First-principles data

intermetallic Ba$_{2}$LiCu (space group P4/mmm) by MS1 => unit-cell volume 143.1 Å³, number of atoms in the cell 4
intermetallic Rb$_{3}$AuSn$_{4}$ (space group Pmmn) by PBEsol => unit-cell volume 611.2 Å³, number of formula units Z 2, volume per atom 38.20 Å³